DFT-r2SCAN run on CrFe3Ir4 in I4/mmm finished: K0 = 239 GPa
PET-OMat-S (machine-learned potential) run on Co₃FeSi₂ in Cm, ordering with Cm symmetry, 38% of pairs unlike finished: K0 = 200 GPa